DFT results

Cu₃SbS₄ in P4̄3m was studied in GAM, where its density of electronic states g(E) within roughly 0.4 eV on either side of the Fermi level equals 0.364 states/eV per atom.
PrBS₃ in Pna2₁ (at T = 300 K) was studied in r²SCAN, where its phonon thermal conductivity (κ_ph) equals 1.5 W m⁻¹ K⁻¹, its lattice thermal conductivity without isotope scattering equals 1.5 W m⁻¹ K⁻¹, its κ_lat (grain size 100 nm) equals 1.1 W m⁻¹ K⁻¹, its phonon thermal diffusivity equals 0.94 mm²/s, its volumetric heat capacity at constant volume equals 1.63 MJ/(m³ K) and its heat-capacity-weighted anharmonic linewidth-to-frequency ratio in percent equals 2.5.
Nb₂Ga in P6̄2m (at the lattice parameters of Nb₂Si) was studied in HSE, where its computed bandgap equals 0.00 eV.
Within r²SCAN, ZnNbO₃F (001) in C2/m (O termination above O and ZnNbF, from the bulk band edges) is found to have a surface EA of 2.96 eV.
KScSiS₄ in C2/m was studied in HSEsol, where its static dielectric constant κ equals 9.7.
BaHfRuAs2 in I-4m2 was studied in optB86b-vdW (remark: doubtful: it includes the strain energy of another functional's geometry), where its formation energy equals -0.86 eV atom⁻¹.
TiRh₂Al in I4/mmm was studied in GGA-PBEsol, where its incompressibility equals 216 GPa.
Pd₂ZrGa in P6₃/mmc was studied in r²SCAN, where its minimum Pd–Ga interatomic distance equals 2.59 angstrom and its minimum Pd–Zr interatomic distance equals 2.85 angstrom.
TiZrZn2 in Fm-3m was studied in HSE, where its mean atomic volume equals 17.0 Å³/atom.
Within r²SCAN, K₂Zn₃RhF₁₂ in C2/m is found to have an unscreened plasma frequency of 0.48 eV, a v_F,rms of 0.82 ×10⁵ m/s, a product of resistivity and mean free path of 225 ×10⁻¹⁶ Ω m², a lowest free-carrier plasma energy of 0.18 eV, a largest principal value of ω_p of 0.60 eV and a ρλ product along the best axis of 155 ×10⁻¹⁶ Ω m².
ScWO₄ in Cmmm was studied in r²SCAN-L, where its density of electronic states g(E) within roughly 0.2 eV on either side of the Fermi level equals 0.308 states/eV per atom.
GaGeAsS in P3m1 (at T = 300 K) was studied in r²SCAN+rVV10, where its median group velocity v_g of the heat carriers in the direction of maximum thermal conductivity equals 2.0 km s⁻¹ and its median lifetime of heat-carrying phonons along the direction of highest thermal conductivity equals 30 ps.
Holes in Nb₃Ru₅B₂ in P4/mbm was studied in r²SCAN+SOC (remark: The undoped crystal's own electrons and holes change the coefficient by 10 μV/K or more up to 10²¹ per cm³ at 300 K, up to 10²¹ at 600 K and up to 10²¹ at 900 K, and the second set's often at heavier doping and lower temperature too. Those values hang on the overlap, and on giving electrons and holes the same relaxation time. r2SCAN can close a real gap), where its S at carrier concentration 1e+18 cm⁻³ and T = 600 K equals 8 μV/K, its S at carrier concentration 1e+19 cm⁻³ and T = 600 K equals 8 μV/K, its S at carrier concentration 1e+20 cm⁻³ and T = 600 K equals 8 μV/K and its S at carrier concentration 1e+21 cm⁻³ and T = 600 K equals 7 μV/K.
MgGa2SnN4 in Pmm2 was studied in optB88-vdW, where its electron effective mass m* equals 0.12 mₑ.
Within r²SCAN, Hf₂Au₆Ga in C2/m is found to have an average interband ε₂ between 800 and 2500 nm of 34.
Within r²SCAN, BaMg₆Cd₂ in P4/mmm is found to have a Ba 5d projected DOS at the Fermi level (states/eV per Ba atom) of 1.03 and a Cd 4d projected DOS at the Fermi level (states/eV per Cd atom) of 0.006.